Calculated properties

Formula & Space group & System & observed & Theory & Remark & Result \\
\hline
SrMgZnF$_{6}$ & P$\bar{3}$1c, No. 163 & p-type carriers & - & r²SCAN with spin–orbit coupling & The holes are so heavy that they may hop rather than move in bands, which the calculation assumes & Seebeck coefficient (1e+18 cm⁻³ doping, 600 K) 885 μV K⁻¹; Seebeck coefficient (1e+19 cm⁻³ doping, 600 K) 687 μV K⁻¹; Seebeck coefficient (1e+20 cm⁻³ doping, 600 K) 488 μV K⁻¹; Seebeck coefficient (1e+21 cm⁻³ doping, 600 K) 290 μV K⁻¹ \\
ScMnPd$_{2}$ & P4/mmm, No. 123 & - & - & DFT-PBEsol & - & theoretical band gap 0.0 eV \\
ordered Ga$_{0.5}$Al$_{0.5}$N & P3m1, No. 156 & - & - & DFT (LDA) & - & energy relative to the R3m phase -11.28 meV per atom \\
Pt5InBi & P4/mmm & - & - & DFT (r2SCAN) & - & spectral width of the hyperbolic regime 0.00 eV; mean imaginary dielectric constant ε₂ due to interband transitions at wavelengths of 800 to 2500 nm 59 \\
alpha-LiAlO2 & R-3m & - & - & DFT (r2SCAN) & - & effective mass of holes in the a–b plane 4.1 m0; effective mass of holes in the c direction 0.91 m0 \\
Ba$_{4}$BiAsO$_{8}$ & Cmmm, No. 65 & - & - & DFT-PBEsol & - & wavenumber of the lowest-lying optical phonon at the Brillouin zone centre (negative if imaginary) -56.32 cm-1; average ε$_{∞}$ 5.173; long-wavelength index of refraction (isotropic average) 2.274 \\
UPt$_{2}$In & Fm$\bar{3}$m, No. 225 & - & - & r²SCAN+SOC & not the ground state & net spin moment 0.5 μB per atom \\
Mg$_{3}$Pt$_{2}$Ge$_{2}$ & Pbcm, No. 57 & - & - & DFT (r2SCAN) & - & theoretical E$_{g}$ (with SOC) 0.00 eV \\
Sr$_{2}$Ag$_{2}$TeSF$_{2}$ & P4mm, No. 99 & - & - & DFT (r2SCAN) & - & V/N 21 Å3/atom \\
β-YF3-type samarium fluoride & - & - & density 6.64 g/cm³ (YF3 type, phase obtained by shock compression) & DFT (r2SCAN) & - & elastic shear modulus 56.5 GPa; tensile modulus 148 GPa; Poisson's coefficient ν 0.31; ρ 6.74 g/cm³; B 125 GPa; elastic anisotropy (universal index) 0.30 \\
TaPtSe$_{3}$Te & Cm, No. 8 & +2% (100) biaxial strain, out-of-plane dimension fixed & - & r²SCAN+D3(BJ) & - & N(E) within ~0.2 eV of E$_{F}$ 0.554 states/eV per atom; energy relative to the unstrained structure 7.856 meV per atom; average in-plane stress (tensile positive) 2.606 GPa \\
SrRu$_{2}$AsP & I4mm, No. 107 & - & - & hybrid DFT (HSE06) & - & theoretical band gap 0.0 eV \\
BaYCuTe$_{3}$ (130) & Cmcm, No. 63 & - & - & DFT (r2SCAN) & - & γ$_{surf}$ 0.3 J/m2 \\
HfTiSi & P4/nmm & - & - & MACE-MPA-0 (machine-learned potential) & - & E$_{f}$ -0.8 eV atom⁻¹ \\
Sc$_{2}$GeSe$_{4}$ & Fd$\bar{3}$m, No. 227 & - & - & r²SCANh & - & E$_{f}$ -1.4 eV atom⁻¹ \\
NiCuSb$_{2}$ & P$\bar{3}$m1, No. 164 & - & - & DFT (r2SCAN) & - & wavenumber of the lowest-lying optical phonon at the Brillouin zone centre (negative if imaginary) 111.4 cm-1 \\
double perovskite Ba₂CoO₆Re & - & - & - & r²SCAN+U & - & ΔE$_{hull}$ 12 meV per atom; ρ 7.71 g/cm³; ΔE$_{f}$ with SOC -2.426 eV atom⁻¹ \\
Zr$_{3}$PdPt$_{2}$In$_{2}$Ga & Amm2, No. 38 & - & - & DFT (r2SCAN) & - & Zr-4d N(E$_{F}$) per eV per Zr atom 0.44; Pd-4d N(E$_{F}$) per eV per Pd atom 0.075; Pt-5d N(E$_{F}$) per eV per Pt atom 0.15; In-5s N(E$_{F}$) per eV per In atom 0.015; In-5p N(E$_{F}$) per eV per In atom 0.10; Ga-4s N(E$_{F}$) per eV per Ga atom 0.015 \\
Pt$_{3}$Ni & P6$_{3}$/mmc, No. 194 & under an applied pressure of 8 GPa & - & MACE-MPA-0 (machine-learned potential) & - & V/N 14 Å3/atom \\
NaTl₂RuF₆ & Fm3̄m, #225 & - & - & r²SCAN shifted to the HSE06 gap & - & n(0) 1.75; ε$_{∞}$ 3.05; refractive index at a wavelength of 589 nm 1.77; optical absorption edge at 1 μm⁻¹ (direct transitions only) 4.07 eV; theoretical energy difference ΔE (absorption onset minus band gap) 1.38 eV; optical absorption edge at 10 μm⁻¹ (direct transitions only) 6.68 eV \\
maleevite (BaSi$_{2}$B$_{2}$O$_{8}$) & - & - & - & DFT (r2SCAN) & - & gravimetric heat capacity at constant volume (298 K) 0.544 J/(g K) \\
ZrRhAu & P6$_{3}$/mmc, No. 194 & - & - & DFT (r2SCAN) & - & resistivity–mean free path product along the worst axis 15.8 ×10⁻¹⁶ Ω m² \\
PtZn8 & I4/mmm & - & - & DFT (r2SCAN) & - & interband ε$_{2}$ at 0.5 eV 91; interband ε$_{2}$ at 0.75 eV 67; interband ε$_{2}$ at 1 eV 61; interband ε$_{2}$ at 1.25 eV 45; interband ε$_{2}$ at 1.5 eV 34; interband ε$_{2}$ at 2 eV 20 \\
Ni$_{2}$PtS$_{6}$ & C2/m, No. 12 & T/K = 300 & - & r²SCAN+rVV10 & - & cubic-to-harmonic force ratio in percent at classical thermal displacements 15; percentage of the inverse lifetime of heat-carrying phonons due to four-phonon collisions 5; coherences' conductivity κ$_{C}$ as a percentage of total lattice thermal conductivity 0.00 \\